[r²SCAN] RhIr₃Si₄ (rhodium iridium silicide) in No. 6: sizes of spin moments (with spin-orbit coupling, Ir) = 0.12 μB, net spin moment (with spin-orbit coupling) = 0.06 μB per formula unit
[r²SCAN+U] Ra₂CuWO₆ (radium copper tungsten oxide) in No. 139: sizes of spin moments (with spin-orbit coupling, Cu) = 0.71 μB